First-principles data

GdRh2Si2 in I4/mmm, #139 was studied in optB86b-vdW, where its μ_spin(Gd) equals 7.00 μB.